Computed values

Calculations on C₇Hf₇O₂Sr₂ (space group I4/mmm, tetragonal) with r²SCAN yield a total magnetic moment of 0.00 μB per formula unit.
Calculations on IrO₆RuSr (space group P312, trigonal) with MGGAC (remark: doubtful; other calculations of this phase find no net moment) yield a total magnetic moment of 1.00 μB per formula unit.
Calculations on BaNi3As3 (space group Pm-3n) with GGA-PBE yield a total magnetic moment of 0.00 μB per formula unit.
With optB86b-vdW, we obtain for CoCuTi₂ (space group P4/mmm, tetragonal) a total magnetic moment of 0.00 μB per formula unit.
Calculations on rock-salt EuSe (space group Fm-3m) with BEEF-vdW yield a total magnetic moment of 7.0 μB per formula unit.
Calculations on CuAgSe4O10 (space group P-1) with HLE16 yield a total magnetic moment of 0.03 μB per formula unit.
With r²SCAN, we obtain for TaSn (space group R-3m) a total magnetic moment of 0.00 μB per formula unit.
With r2SCAN+rVV10, we obtain for IrO₃ (iridium trioxide) (space group R-3c, rhombohedral) a total magnetic moment of 0.00 μB per formula unit.
Calculations on Mg₄O₅V (space group P-3m1, trigonal) with r2SCAN+U yield a total magnetic moment of 0.00 μB per formula unit.
With r²SCAN, we obtain for AgAl₂Cr (space group P4/mmm, tetragonal) a total magnetic moment of 0.00 μB per formula unit.
Calculations on BeMo₂N₄Zn (space group P3m1, trigonal) with r²SCAN yield a total magnetic moment of 0.00 μB per formula unit.
Calculations on Bi2CrAlO6 (space group R3) with GGA-PBEsol (remark: other calculations of this phase find no net moment) yield a total magnetic moment of 3.0 μB per formula unit.
With r2SCAN+rVV10, we obtain for BePo₃₁Tb₃₂ (space group Pm-3m, cubic) (remark: 4f moments left out) a total magnetic moment of 0.00 μB per formula unit.
Calculations on RbK2CoF5 (space group P4/mbm) with r²SCAN (remark: another spin order may be lower) yield a total magnetic moment of 3.00 μB per formula unit.
Calculations on Fe2PI (space group R-3m) with GGA-PBEsol (remark: another spin order may be lower) yield a total magnetic moment of 1.92 μB per formula unit.
Calculations on Ru4C (space group P-3m1) with r²SCAN yield a total magnetic moment of 0.00 μB per formula unit.
With GGA-PBEsol, we obtain for CoFeNi₂ (space group Fm-3m, cubic) (remark: another spin order may be lower) a total magnetic moment of 5.65 μB per formula unit.
Calculations on Fe7Co3 (space group P3m1) with r²SCAN (remark: another spin order may be lower) yield a total magnetic moment of 24.13 μB per formula unit.
With HSE06, we obtain for SrMnSO6 (space group P312) a total magnetic moment of 3.00 μB per formula unit.
Calculations on Ca₃LiN₅Si₂ (space group C2/c, monoclinic) with r²SCAN yield a total magnetic moment of 0.00 μB per formula unit.
Calculations on O₆Rb₂SrTe₂ (space group R-3m, rhombohedral) with r²SCAN yield a total magnetic moment of 0.00 μB per formula unit.
With r2SCAN+rVV10, we obtain for In₅S₄Sc (space group P2/m, monoclinic) a total magnetic moment of 0.00 μB per formula unit.
With r2SCAN+rVV10, we obtain for BiCl₆Tl₃ (space group P2₁/c, monoclinic) a total magnetic moment of 0.00 μB per formula unit.
Calculations on KO₃Pd₂ (space group R-3m, rhombohedral) with r²SCAN yield a total magnetic moment of 0.00 μB per formula unit.
Calculations on Ca₇RhSc₁₆Se₃₂ (space group P-1, triclinic) with HSEsol (remark: the magnetic order is undecided) yield a total magnetic moment of 1.00 μB per formula unit.
Calculations on BiMnO₃ (bismuth manganite) (space group Cc, monoclinic) with r2SCAN+U yield a total magnetic moment of 4.0 μB per formula unit.
Calculations on IrRhTaV (space group I-4m2, tetragonal) with r²SCAN yield a total magnetic moment of 0.00 μB per formula unit.
With GGA-PBE, we obtain for TaCoC (space group Pmma) a total magnetic moment of 0.34 μB per formula unit.
Calculations on Mn₃Rh₄Sb₃ (space group Imm2, orthorhombic) with r2SCAN+rVV10 yield a total magnetic moment of 12.51 μB per formula unit.
With r²SCAN, we obtain for brizziite (sodium antimonate) a total magnetic moment of 0.00 μB per formula unit.
Calculations on Ni₁₂Si₃V (space group Im-3m, cubic) with GGA-PBEsol yield a total magnetic moment of 0.00 μB per formula unit.
With r2SCAN+rVV10, we obtain for TiCl₂ (titanium dichloride) (space group Fm-3m, cubic) (remark: another spin order may be lower) a total magnetic moment of 2.00 μB per formula unit.